Computed values

[r²SCAN] BaGeTeO6 (space group P-6c2), absolute temperature 600 K: lattice thermal conductivity (a) = 5.7 W/(m K), lattice thermal conductivity (b) = 5.7 W/(m K), lattice thermal conductivity (c) = 2.9 W/(m K)
[r²SCAN] ordered Mg0.5Zn0.5O (space group Pna21), absolute temperature 300 K: lattice thermal conductivity = 25 W/(m K), isotopically pure lattice thermal conductivity = 27 W/(m K), lattice thermal conductivity in 100 nm grains = 11 W/(m K), lattice thermal diffusivity = 9.5 mm²/s, isochoric heat capacity = 2.68 MJ/(m³ K), heat capacity weighted anharmonic linewidth percent of frequency = 0.87
[r2SCAN+rVV10] ordered Mg0.5Hg0.5Te (space group I-42d), absolute temperature 300 K: lattice thermal conductivity = 0.68 W/(m K), isotopically pure lattice thermal conductivity = 0.69 W/(m K), lattice thermal conductivity in 100 nm grains = 0.47 W/(m K), lattice thermal diffusivity = 0.58 mm²/s, isochoric heat capacity = 1.17 MJ/(m³ K), heat capacity weighted anharmonic linewidth percent of frequency = 5.0
[r²SCAN] Cu2In2SiS6 (space group Cc), at 300 K: lattice thermal conductivity (a) = 1.2 W/(m K), lattice thermal conductivity (b) = 1.1 W/(m K), lattice thermal conductivity (c) = 1.2 W/(m K)
[r2SCAN+rVV10] KGeH (space group P21/m), absolute temperature 300 K: lattice thermal conductivity = 2.9 W/(m K), isotopically pure lattice thermal conductivity = 2.9 W/(m K), lattice thermal conductivity in 100 nm grains = 2.1 W/(m K), lattice thermal diffusivity = 2.1 mm²/s, isochoric heat capacity = 1.38 MJ/(m³ K), heat capacity weighted anharmonic linewidth percent of frequency = 2.7
[r2SCAN+U] BaCo2P2O8 (space group R-3), absolute temperature 300 K: lattice thermal conductivity = 3.8 W/(m K), isotopically pure lattice thermal conductivity = 3.8 W/(m K), lattice thermal conductivity in 100 nm grains = 2.9 W/(m K), lattice thermal diffusivity = 1.6 mm²/s, isochoric heat capacity = 2.34 MJ/(m³ K), heat capacity weighted anharmonic linewidth percent of frequency = 2.1
[r²SCAN] monoclinic Al2Y4O9, absolute temperature 300 K: lattice thermal conductivity (a) = 2.3 W/(m K), lattice thermal conductivity (b) = 2.5 W/(m K), lattice thermal conductivity (c) = 1.8 W/(m K)
[r²SCAN] Al2Be3Si6O18 (space group P6/mcc), absolute temperature 600 K: lattice thermal conductivity (a) = 7.0 W/(m K), lattice thermal conductivity (b) = 7.0 W/(m K), lattice thermal conductivity (c) = 9.2 W/(m K)
[r2SCAN+rVV10] AlCdAsSe (space group R3m), absolute temperature 300 K: lattice thermal conductivity (a) = 12 W/(m K), lattice thermal conductivity (b) = 12 W/(m K), lattice thermal conductivity (c) = 9.0 W/(m K)